{"formula": "A-type Pr2O3", "xc": "B3LYP", "unit cell volume [Å³]": 82.30, "number of atoms in the cell": 5}
{"formula": "Bi7As9O23", "sg": "P1", "xc": "r2SCAN+rVV10", "unit cell volume [Å³]": 597.1, "number of formula units Z": 1, "volume per atom [Å³]": 15.31}
{"formula": "Cu2Co2Al7", "sg": "C2/m", "xc": "MACE-MPA-0 (machine-learned potential)", "unit cell volume [Å³]": 297.8, "number of atoms in the cell": 22}
{"formula": "NbRu4Al3", "sg": "Pmmm", "xc": "r2SCAN", "unit cell volume (Z = 1) [Å³]": 111.5}
{"formula": "K2CdCl4", "sg": "C2/m", "xc": "PBEsol+D3(BJ)", "unit cell volume [Å³]": 339.7, "number of atoms in the cell": 14}
{"formula": "MgIn2TiN4", "sg": "P-6m2", "xc": "PET-OMAD-S (machine-learned potential)", "unit cell volume (Z = 1) [Å³]": 105.5}
{"formula": "CsNa2P", "sg": "Pmmn", "xc": "r2SCAN", "unit cell volume (Z = 2) [Å³]": 255.7, "volume per atom [Å³]": 31.96}
{"formula": "CaGdCo4As4", "sg": "P4/mmm", "xc": "r2SCAN", "unit cell volume (10 atoms) [Å³]": 160.2, "volume per atom [Å³]": 16.02}
{"formula": "Ru", "xc": "EAM (force field)", "unit cell volume [Å³]": 27.16, "number of atoms in the cell": 2}
{"formula": "Ce3Ga3Ge2O10S3", "sg": "P-62c", "xc": "SCAN", "unit cell volume [Å³]": 653.5, "number of formula units Z": 2}
{"formula": "CsLiZnO2", "sg": "I-4m2", "xc": "rSCAN", "unit cell volume (Z = 2) [Å³]": 152.0}
{"formula": "InSb", "sg": "P42/mnm", "xc": "PBEsol", "unit cell volume (8 atoms) [Å³]": 293.2, "volume per atom [Å³]": 36.65}